Calculated properties

formula	symmetry	case	method	result	experimental value
Ge2SSe3	Cm	As substituting for Se (site 3 of 3), 16.7% As	DD-RSH-CAM	calculated widest gap near the Fermi level 1.791 eV; calculated gap between filled and empty levels 1.791 eV; net spin moment of the cell 1 μB; largest spin moment on one atom 0.452 μB	-
Ga2AlAs3	R3, rhombohedral	-	HSE	calculated widest gap near the Fermi level 1.513 eV; calculated gap between filled and empty levels 1.513 eV	-
Sr4Sn4O11	Pm, monoclinic	point defect Pb_Sn (5-fold site), 12.5% Pb	PBE0	calculated widest gap near the Fermi level 2.321 eV; calculated gap between filled and empty levels 2.321 eV	-
ZrSe3	P21/m, monoclinic	point defect Ru_Zr, 1 in 8	DSH	calculated widest gap near the Fermi level 1.235 eV; calculated gap between filled and empty levels 1.235 eV	undoped ZrSe3 (ZrSe3 type, P21/m): optical gap 1.2 eV (optical absorption)
Ti3Si4C7	R3m, rhombohedral	-	DD-PBE0	calculated widest gap near the Fermi level 1.290 eV; calculated gap between filled and empty levels 1.290 eV	-
Sn2InSbTe5	P21	-	HSE	calculated widest gap near the Fermi level 1.065 eV; calculated gap between filled and empty levels 1.065 eV	-
PbCd5Se6	R3, rhombohedral	point defect Va_Se^{0} (site 3 of 4), 24-atom cell	DSH+SOC	calculated widest gap near the Fermi level 1.551 eV; calculated gap between filled and empty levels 1.551 eV	-
Mg3CdSn2O8	C2/m, monoclinic	-	AK13	calculated widest gap near the Fermi level 2.935 eV; calculated gap between filled and empty levels 2.935 eV	-
In3Al2NP4	Cm	Ge substituting for Al (next to 4 P), 1 in 6	HSE	calculated widest gap near the Fermi level 0.228 eV; calculated gap between filled and empty levels 0.000 eV	-
ordered CdSe0.5Te0.5	Pmc21, orthorhombic	-	GGA-PBEsol	calculated widest gap near the Fermi level 0.489 eV; calculated gap between filled and empty levels 0.489 eV	-
In7P6As	Cm, monoclinic	-	PBEsol+D3(BJ)	calculated widest gap near the Fermi level 0.515 eV; calculated gap between filled and empty levels 0.515 eV	-
AuI	C2/m	-	DFT-LDA	calculated widest gap near the Fermi level 0.967 eV; calculated gap between filled and empty levels 0.967 eV	-